Simulation summary

ZnSeO3 [Pbca] by PBE+D3 -> cell volume V 543.6 Å³, number of formula units Z 8, volume per atom 13.59 Å³
trisodium hexafluoroaluminate (Na3AlF6) [R-3] by r2SCAN+rVV10 -> volume of the conventional unit cell (hexagonal axes) 736.2 Å³, number of formula units Z 6
HfVCl6 [P-31c] by r2SCAN+U+rVV10 -> unit cell volume 391.7 Å³, number of atoms in the cell 16, volume per atom 24.48 Å³
Ca2TiSnO6 [R3] by r2SCAN+rVV10 -> cell volume V (hexagonal axes, Z = 3) 381.1 Å³, volume per atom 12.70 Å³
bismuth orthotantalate (BiTaO4) [C2/c] by r²SCAN -> unit-cell volume (Z = 4) 316.3 Å³
Pu2P3N7 [P21212] by r²SCAN -> cell volume V 288.0 Å³, number of formula units Z 2, volume per atom 12.00 Å³
Lu2IrNi3 [R-3m] by SevenNet-0 (machine-learned potential) -> volume of the conventional unit cell (hexagonal axes, 18 atoms) 276.8 Å³
rock-salt barium monoxide [Fm-3m] by BLYP -> unit cell volume (Z = 4) 180.3 Å³
Ti2V8O15 [C2/c] by r²SCAN -> unit-cell volume (100 atoms) 1006 Å³
Cd2Sb2O7 [Fd-3m] by GGA-PBEsol -> volume of the conventional unit cell (88 atoms) 1101 Å³, volume per atom 12.51 Å³
Ag2PbSiS2Se2 [C2] by PET-MAD-S 1.6 (machine-learned potential) -> cell volume V (16 atoms) 382.1 Å³
CoAgCu5 [R3m] by r²SCAN -> unit cell volume (hexagonal axes) 259.1 Å³, number of formula units Z 3, volume per atom 12.34 Å³
Nb2Pd [C2/m] by r2SCAN+SOC -> cell volume (Z = 2) 100.7 Å³
TiRhIr2Al8 [P4/mmm] by r2SCAN+D3(BJ)-ATM -> unit-cell volume (12 atoms) 209.6 Å³
GaTiN2 [P6_3/mmc] by r²SCAN -> unit cell volume (16 atoms) 196.6 Å³
ZrTiTe [Pnma] by vdW-DF-cx -> cell volume 238.0 Å³, number of formula units Z 4
WCrO6 [P4mm] by PET-OMAD-S (machine-learned potential) -> unit cell volume (Z = 1) 105.3 Å³, volume per atom 13.16 Å³
NbMoS4 [Pm] by rVV10 -> unit cell volume 114.5 Å³, number of atoms in the cell 6
LiAlSnSe4 [I-4] by r2SCAN+rVV10 -> unit-cell volume (Z = 2) 364.0 Å³
Ta8Co3NiAl12 [R-3m] by PET-OMat-S (machine-learned potential) -> unit cell volume (hexagonal axes) 1062 Å³, number of atoms in the cell 72, volume per atom 14.75 Å³
Sr2Cu3O2Se2 [I4/mmm] by r²SCAN -> conventional cell volume (18 atoms) 299.9 Å³
Sn2SeTe [Cm] by r2SCAN+rVV10 -> volume of the conventional unit cell (8 atoms) 239.7 Å³
FePt2Ni [P4/mmm] by DFT-LDA -> cell volume V (4 atoms) 51.36 Å³
SnPtS2Se2 [Pm] by SevenNet-l3i5+D3(BJ) (machine-learned potential) -> volume of the unit cell (Z = 1) 127.4 Å³